Computed values

Q: What does DFT (r2SCAN) give for Ir$_{7}$Al in I4/mmm (lattice fixed to that of Ni$_{7}$Al)?
A: The near-Fermi-level density of states (DOS, window half-width ≈ 0.2 eV) is 0.484 states/eV per atom.

Q: What does DFT (LDA) give for Ca$_{2}$LaS$_{3}$ in P$\bar{3}$m1?
A: The near-Fermi-level density of states (DOS, window half-width ≈ 0.2 eV) is 0.259 states/eV per atom.

Q: What does rev-vdW-DF2 give for Pt$_{3}$Cu$_{5}$ in P4mm (lattice fixed to that of Ni$_{3}$Cu$_{5}$)?
A: The near-Fermi-level density of states (DOS, window half-width ≈ 0.2 eV) is 0.448 states/eV per atom.

Q: What does hybrid DFT (HSE06) give for the (0 0 1) facet of Hf$_{2}$NbC$_{3}$ in I4/mmm (t$_{film}$ = 13.6 Å)?
A: The near-Fermi-level density of states (DOS, window half-width ≈ 0.2 eV) is 0.138 states/eV per atom.

Q: What does r2SCAN+SOC give for Hf5Ga2C3 in R-3m (at 8 GPa)?
A: The near-Fermi-level density of states (DOS, window half-width ≈ 0.2 eV) is 0.216 states/eV per atom.

Q: What does DFT (r2SCAN) give for MnPd$_{4}$Cu$_{3}$Ni in Fmm2?
A: The near-Fermi-level density of states (DOS, window half-width ≈ 0.2 eV) is 0.449 states/eV per atom, the spin polarisation in the vicinity of the Fermi level is -35.30 % and the largest single-site spin moment (m$_{max}$) is 4.020 μB.

Q: What does DFT (LDA) give for MnAu6Ag2 in C2/m (+2.4% biaxial strain in the (100) plane)?
A: The near-Fermi-level density of states (DOS, window half-width ≈ 0.2 eV) is 0.338 states/eV per atom, the spin polarisation in the vicinity of the Fermi level is -11.47 % and the largest single-site spin moment (m$_{max}$) is 3.908 μB.

Q: What does DFT (PBEsol) give for Co$_{4}$NiAu in P4/mmm?
A: The near-Fermi-level density of states (DOS, window half-width ≈ 0.2 eV) is 0.996 states/eV per atom, the spin polarisation in the vicinity of the Fermi level is -65.71 %, the Hill-averaged shear modulus G$_{H}$ is 91.10 GPa, the Young's modulus (Voigt–Reuss–Hill average) is 239.6 GPa, the elastic stiffness coefficient c$_{11}$ is 381.0 GPa and the elastic stiffness coefficient c$_{12}$ is 108.5 GPa.